Calculated properties

* rock salt indium antimonide (Fm-3m, cubic): HSE06 volume of the conventional unit cell (Z = 4) 223.7 Å³
* Hf5I36Mg6Pt (P321, trigonal): HSEsol volume of the unit cell 1843 Å³, number of formula units Z 1
* Ge4TaZr5 (P4/m, tetragonal): r2SCAN unit cell volume 189.3 Å³, number of atoms in the cell 10, volume per atom 18.93 Å³
* Ni9Cu2Ag (C2/m): MACE-MPA-0 (machine-learned potential) cell volume V 280.6 Å³, number of atoms in the cell 24, volume per atom 11.69 Å³
* AuGa5 (P-62m, hexagonal): MS-B86bl conventional cell volume (6 atoms) 107.3 Å³, volume per atom 17.88 Å³
* MnPd2Au (Fm-3m): PBEsol volume of the conventional unit cell 245.0 Å³, number of atoms in the cell 16
* Ga2Pd3Sc2 (C2/m, monoclinic): r2SCAN unit cell volume 239.5 Å³, number of formula units Z 2, volume per atom 17.11 Å³
* La4N2S3 (C2/c, monoclinic): PET-OMAD-S (machine-learned potential) volume of the conventional unit cell (Z = 4) 831.3 Å³
* PdPtS4 (P2/m, monoclinic): SCAN+rVV10 volume of the unit cell (Z = 1) 110.4 Å³
* AgBaP (P63/mmc, hexagonal): HSE06 cell volume (6 atoms) 157.0 Å³
* Zn5Sn3Se8 (R-3m): r2SCAN unit-cell volume (hexagonal axes, Z = 3) 1046 Å³, volume per atom 21.79 Å³
* As2F2OSr2Ti2 (I4/mmm, tetragonal): r2SCAN unit cell volume 319.7 Å³, number of atoms in the cell 18
* Be4CoGa (F-43m, cubic): r2SCAN volume of the unit cell 210.2 Å³, number of formula units Z 4
* Al3IrNbRu4Ti (Amm2, orthorhombic): r2SCAN cell volume (20 atoms) 283.1 Å³
* GeSn3Te4 (R3m, rhombohedral): r2SCAN unit cell volume (hexagonal axes) 766.6 Å³, number of formula units Z 3, volume per atom 31.94 Å³
* TiNbO4 (Cmmm): PBE volume of the conventional unit cell 137.0 Å³, number of formula units Z 2
* SSc2Te (R3m, rhombohedral): r2SCAN cell volume V (hexagonal axes) 253.4 Å³, number of formula units Z 3
* O12Pb4PtTi3 (I4mm, tetragonal): r2SCAN unit-cell volume 509.2 Å³, number of atoms in the cell 40, volume per atom 12.73 Å³
* NbAu3Ni (C2/c): r2SCAN unit cell volume (Z = 4) 322.5 Å³, volume per atom 16.12 Å³
* Ag3NaTe2 (P21, monoclinic): PBE volume of the conventional unit cell (Z = 2) 297.2 Å³
* DyFePt4 (P-6m2, hexagonal): PET-OMat-S (machine-learned potential) conventional cell volume (6 atoms) 107.1 Å³
* Li3LuO3 (P-31m, trigonal): HSE06 unit cell volume (14 atoms) 146.0 Å³
* cristobalite-type boron arsenate: LDA unit-cell volume 134.0 Å³, number of atoms in the cell 12
* V3Mo3Ru (P21/m): r2SCAN cell volume V 199.6 Å³, number of formula units Z 2, volume per atom 14.26 Å³
* Al2CS (R3m, rhombohedral): r2SCAN volume of the conventional unit cell (hexagonal axes, 12 atoms) 185.2 Å³
* alpha-MgH2 (P42/mnm): vdW-DF3-opt2 cell volume (6 atoms) 60.60 Å³, volume per atom 10.10 Å³
* Fe3C4 (Fd-3m): PBEsol unit cell volume 514.3 Å³, number of atoms in the cell 56
* cubic BaSnO3 (Pm-3m): r2SCAN unit-cell volume (5 atoms) 70.50 Å³
* Hf3S2Se2Te2 (C2, monoclinic): rVV10 unit cell volume (Z = 2) 493.4 Å³
* Ag3LiO6Ti2 (C2/m, monoclinic): vdW-DF-cx unit cell volume (Z = 2) 289.2 Å³
* BFe3Zn2 (P4132, cubic): r2SCAN unit cell volume (24 atoms) 269.5 Å³
* FeLiO4Sn (I-4m2, tetragonal): SevenNet-0 (machine-learned potential) volume of the unit cell (Z = 2) 163.2 Å³, volume per atom 11.66 Å³